NaSrP (P-62m) by r²SCAN+rVV10 → me* in the ab plane 0.87 m₀, electron effective mass me* along the c direction 0.16 m₀
Fr3Mg2F7 (I4/mmm) by r2SCAN → me* in the ab plane 0.41 m₀, electron effective mass me* along the c direction 0.46 m₀